Simulation summary

compound; symmetry; system; functional; mean lattice thermal conductivity at 300 K by the Boltzmann equation in r2SCAN, with one element's mass changed [W/(m K)]; lattice thermal conductivity in its best direction at 300 K by the Boltzmann equation in r2SCAN, with one element's mass changed [W/(m K)]; lattice thermal conductivity in its worst direction at 300 K by the Boltzmann equation in r2SCAN, with one element's mass changed [W/(m K)]; ratio of the best direction's lattice thermal conductivity to the worst's at 300 K by the Boltzmann equation in r2SCAN, with one element's mass changed; mean lattice thermal conductivity with one isotope of each element at 300 K by the Boltzmann equation in r2SCAN, with one element's mass changed [W/(m K)]; mean width of the phonons, as a share of their frequency, at 300 K by the Boltzmann equation in r2SCAN, with one element's mass changed [%]
Mg1 O4 Zn3; Cm, #8; temperature: 300, grain: 20, mass of: Mg, mass: 65.4; Boltzmann equation in r²SCAN, with Mg's mass set to 65.4; 39.22; 41.21; 36.98; 1.11; 43.44; 0.80
Ag1 Be1 Cu1 Sn1 Te4; I-4, #82; temperature: 300, mass of: Ag, mass: 197.0; Boltzmann equation in r²SCAN+rVV10, with Ag's mass set to 197; 3.23; 3.41; 2.86; 1.19; 3.26; 1.85
half-Heusler ThNiSn; -; temperature: 300, mass of: Th, mass: 152.7; Boltzmann equation in r²SCAN, with Th's mass set to 152.7; 7.80; 7.80; 7.80; 1.00; 8.01; 0.97
Be1 Mg1 Te2; I-42d, #122; temperature: 300, mass of: Mg, mass: 112.4; Boltzmann equation in r²SCAN, with Mg's mass set to 112.4; 7.40; 7.81; 6.57; 1.19; 7.76; 0.68
ZnBeO2; I-42d; temperature: 300, grain: 20, mass of: Zn, mass: 24.3; Boltzmann equation in r²SCAN, with Zn's mass set to 24.3; 41.87; 43.42; 38.77; 1.12; 43.43; 0.56
O6 Si1 Sr1 Te1; P312, #149; temperature: 300, mass of: Sr, mass: 40.1; Boltzmann equation in r²SCAN, with Sr's mass set to 40.1; 12.44; 15.65; 6.03; 2.60; 12.62; 0.99
Mg1 Po1; F-43m, #216; temperature: 300, mass of: Mg, mass: 209.0; Boltzmann equation in r²SCAN+rVV10, with Mg's mass set to 209; 4.54; 4.54; 4.54; 1.00; 4.71; 2.11
Hf1 O4 Sn1; Cmmm, #65; temperature: 300, mass of: Sn, mass: 28.1; Boltzmann equation in r²SCAN, with Sn's mass set to 28.1; 35.12; 52.36; 25.33; 2.07; 35.58; 0.96